Calculated properties

crystal & space group & theory & result \\
\hline
Mg3Fe2O7 & Cmc21 & r2SCAN+U & cell volume (Z = 4) 468.0 Å³; volume per atom 9.750 Å³ \\
monoclinic PbB2F8 & No. 5 & r2SCAN+rVV10 & cell volume (22 atoms) 299.6 Å³; volume per atom 13.62 Å³ \\